Formula; Space group; Functional; Result
Ag5Se; Cmmm; r²SCAN; "unit cell volume (Z = 2) 217.1 Å³; volume per atom 18.09 Å³"
K3LiSi4; No. 62; r²SCAN; unit cell volume (32 atoms) 953.6 Å³
CoLa; No. 166; r²SCAN; unit cell volume (hexagonal axes, 12 atoms) 308.0 Å³
RuCoSi4; R-3m; GGA-PBEsol; unit cell volume (hexagonal axes, 18 atoms) 245.0 Å³
BiK2Li; No. 194; GGA-PBE; "unit cell volume (Z = 2) 296.8 Å³; volume per atom 37.10 Å³"
K2NaAlH6; Fm-3m; r²SCAN; unit cell volume (40 atoms) 515.6 Å³
Ir3Si5Y2; No. 72; GGA-PBEsol; unit cell volume (40 atoms) 650.8 Å³
Hf2CoIr; P4/mmm; r²SCAN; "unit cell volume 67.28 Å³; number of formula units Z 1"
hcp Lu; -; revPBE; "unit cell volume 60.14 Å³; number of atoms in the cell 2"
Cd5OS4; No. 119; r2SCAN+rVV10; "unit cell volume 456.4 Å³; number of atoms in the cell 20"
O8Pb2Ti3; No. 12; r²SCAN; unit cell volume (Z = 2) 360.7 Å³
half-Heusler GePdTi; -; DFT-LDA; "unit cell volume (Z = 4) 198.4 Å³; volume per atom 16.53 Å³"